Reported measurements

## Cr5Si3 (Mn5Si3 type, P63/mcm, Z = 2, Nowotny phase)
Measured results
cell volume: 199.4 Å³